Computed values

Fe5Pt4 in I4/mmm by r2SCAN meta-GGA → ρλ product along the least favorable axis 14.6 ×10⁻¹⁶ Ω m², current spin polarization 70 %
La2Ir3PtSn4 in P-4m2, 193Ir nuclear gamma resonance (NGR) spectrum by r2SCAN meta-GGA → ⟨δ⟩ relative to Ir metal -0.07 mm/s
interfacial silicon impurity on germanium lattice sites, NiGe(212) on Ge(001), sheet concentration of 1.55×10¹⁴ atoms/cm² by HSE06 hybrid DFT (remark: a coarse k-mesh; an idealized interface; the same calculation in r2SCAN failed its lab check) → n-type SBH modulation by the interfacial dopant, relative to the undoped contact 0.02 eV
YMnInTe3 in Pnma by r2SCAN+rVV10 → VB1–VB2 splitting in the spin channel of the VBM 0.00 eV
SrAuSi in P63/mmc by HISS (remark: without LO-TO splitting) → highest-frequency Γ mode without LO–TO splitting 290 cm-1
zinc-blende AlP in F-43m, P self-interstitial (P_i), growth conditions giving the lowest defect formation energy by r2SCAN with HSE06 band edges → defect formation energy at mid-gap 3.39 eV
CrZn2Al8 in C2/m by r2SCAN meta-GGA → electric field gradient (EFG) Vzz at chromium nuclei -0.84 ×10²¹ V/m², EFG asymmetry parameter η at the Cr site 0.68, magnitude of the Cr quadrupole coupling constant 3.04 MHz, highest NQR transition frequency for Cr 1.64 MHz, electric field gradient (EFG) Vzz at zinc nuclei -0.72 ×10²¹ V/m², EFG asymmetry parameter η at the Zn site 0.75
GaAl3N4 in Cm, holes by HSE06+SOC → Seebeck coefficient (1e+18 cm⁻³ doping, 900 K) 784 uV/K, Seebeck coefficient (1e+19 cm⁻³ doping, 900 K) 586 uV/K, Seebeck coefficient (1e+20 cm⁻³ doping, 900 K) 391 uV/K, Seebeck coefficient (1e+21 cm⁻³ doping, 900 K) 213 uV/K
Rb4Au2BiSb in Amm2 by r2SCAN+rVV10 → bandgap pressure coefficient αP -27.8 meV/GPa, calculated band gap volume deformation potential 0.46 eV, calculated slope of the minimum direct gap vs. ln(V/V0) 0.46 eV, K 16.7 GPa
Ba3La4O9 in R3 by r2SCAN meta-GGA → high-frequency dielectric constant ε∞ 3.96, phonon contribution to the static permittivity 25.2, optical refractive index 1.99, Δn 0.013, reflectivity below the band gap 0.110, αel 37.6 Å³ per formula unit
Pt2Sb3Te in P-3m1 by r2SCAN+rVV10 → enthalpy of formation -0.37 eV/atom
LaRuCu in Imma by r2SCAN meta-GGA → electric field gradient (EFG) Vzz at lanthanum nuclei 2.77 ×10²¹ V/m², EFG asymmetry parameter η at the La site 0.17, magnitude of the La quadrupole coupling constant 13.8 MHz, highest NQR transition frequency for La 2.95 MHz, electric field gradient (EFG) Vzz at ruthenium nuclei -5.32 ×10²¹ V/m², EFG asymmetry parameter η at the Ru site 0.37